{"compound": "AgW31", "space_group": "#225", "system": "silver dissolved at low concentration", "method": "r²SCAN", "impurity solution enthalpy [eV]": 2.67, "dopant solution energy at the solubility limit [eV]": 2.67, "impurity relaxation volume Ω_rel [Å^3]": 1.0, "dopant–vacancy binding energy [eV]": 0.63}